We ran r²SCAN+rVV10 on C14H10O2N2Cl2 (P-1) and found that its cell volume (30 atoms) is 317.7 Å³.
When orthorhombic Al2In2N3P (Pmm2) is calculated with DFT-LDA, the cell volume is 116.3 Å³, the number of formula units Z is 1 and the volume per atom is 14.54 Å³.
We ran r²SCAN on tetragonal GeK2MgSe4 (I-42m) and found that its cell volume is 434.5 Å³ and its number of formula units Z is 2.
When orthorhombic HgMgSeTe (Pmm2) is calculated with GGA-PBE, the cell volume (4 atoms) is 128.3 Å³.
We ran PET-MAD-S 1.6 (machine-learned potential) on tetragonal BaCaIr2N2 (P-4m2) and found that its cell volume is 113.3 Å³ and its number of formula units Z is 1.
When C15 Ir2Y is calculated with GGA-PBEsol, the cell volume is 420.8 Å³ and the number of atoms in the cell is 24.
When SrPb2O2Te (P21/m) is calculated with r²SCAN+rVV10, the cell volume is 293.6 Å³ and the number of atoms in the cell is 12.
When trigonal Mn2S6Ti (P-3m1) is calculated with r²SCAN+rVV10, the cell volume (9 atoms) is 167.4 Å³.
When In4YAs3N8 (P3m1) is calculated with MACE-MPA-0 (machine-learned potential), the cell volume is 259.7 Å³, the number of atoms in the cell is 16 and the volume per atom is 16.23 Å³.
When SbIn2P3 (P-6m2) is calculated with GGA-PBE, the cell volume (6 atoms) is 132.2 Å³ and the volume per atom is 22.03 Å³.
We ran r²SCAN+SOC on AgMgRhH6 (F-43m) and found that its cell volume is 308.0 Å³, its number of formula units Z is 4 and its volume per atom is 8.554 Å³.
We ran DFT-LDA on orthorhombic Ca2InSb (Amm2) and found that its cell volume (Z = 2) is 225.1 Å³.